Computed values

We ran PBE on ScYN2 (space group #123) and found that its volume of the unit cell (4 atoms) is 52.96 Å³.

When BeNa2O2 (space group #139) is calculated with SevenNet-l3i5 (machine-learned potential), the volume of the unit cell (Z = 2) is 131.5 Å³.

We ran r²SCAN+rVV10 on MnCrSe4 (space group #12) and found that its volume of the unit cell (Z = 2) is 246.7 Å³.

We ran r2SCAN on Hg2Mg2S3Te (space group Cm) and found that its volume of the unit cell is 427.1 Å³, its number of formula units Z is 2 and its volume per atom is 26.69 Å³.

When Ga2ZnHf (space group #12) is calculated with HSE06, the volume of the unit cell (Z = 2) is 131.6 Å³.

We ran r²SCAN+D4 on HgSe (space group #15) and found that its volume of the unit cell is 662.6 Å³ and its number of formula units Z is 12.

We ran r2SCAN on Ti2LaSi2N (space group #139) and found that its volume of the unit cell (12 atoms) is 210.9 Å³ and its volume per atom is 17.57 Å³.

We ran r2SCAN on DyNiSn (space group Pnma) and found that its volume of the unit cell (Z = 4) is 240.7 Å³.

We ran PBEsol on Hf3GeSi2N8 (space group #6) and found that its volume of the unit cell (14 atoms) is 191.7 Å³ and its volume per atom is 13.69 Å³.

When KRbSe2O8F2 (space group P1) is calculated with PET-MAD-S 1.6 (machine-learned potential), the volume of the unit cell is 225.7 Å³ and the number of atoms in the cell is 14.

We ran r2SCAN on Mo2VSc (space group #10) and found that its volume of the unit cell (4 atoms) is 64.38 Å³.

When AlIn7Sb8 (space group #160) is calculated with r2SCAN, the volume of the unit cell (hexagonal axes) is 1654 Å³ and the number of atoms in the cell is 48.

When W4Mo (space group Fmmm) is calculated with PET-MAD-S 1.6 (machine-learned potential), the volume of the unit cell is 318.2 Å³ and the number of formula units Z is 4.

We ran r2SCAN on Ga8Pt3Np3 (space group #71) and found that its volume of the unit cell is 518.8 Å³ and its number of atoms in the cell is 28.

We ran vdW-DF-cx on Hf2O (space group #164) and found that its volume of the unit cell is 45.60 Å³ and its number of formula units Z is 1.

We ran PBEsol on Ni2LuB2Si (space group #139) and found that its volume of the unit cell (Z = 2) is 147.6 Å³.

When ZnCdMg2Se2S2 (space group #8) is calculated with PBEsol, the volume of the unit cell is 381.9 Å³ and the number of formula units Z is 2.

When Au2Pt4Se3S3 (space group #156) is calculated with r2SCAN, the volume of the unit cell is 230.3 Å³ and the number of formula units Z is 1.

When Mn5Si3-type Zr5Si3 (space group P63/mcm) is calculated with r²SCAN0, the volume of the unit cell is 305.3 Å³ and the number of atoms in the cell is 16.

We ran PET-MAD-S 1.6 (machine-learned potential) on InAu2Y (space group #139) and found that its volume of the unit cell (Z = 2) is 168.9 Å³.

We ran r²SCAN+rVV10 on Na2Tl3I3Br2 (space group I4/mmm) and found that its volume of the unit cell is 786.2 Å³ and its number of formula units Z is 2.

When MoV11 (space group #71) is calculated with SOGGA11, the volume of the unit cell (24 atoms) is 344.3 Å³.

We ran HSE06 on ZnYAsO (space group #129) and found that its volume of the unit cell is 138.3 Å³ and its number of formula units Z is 2.

We ran TM on YScIn2N4 (space group P-42m) and found that its volume of the unit cell is 127.6 Å³ and its number of atoms in the cell is 8.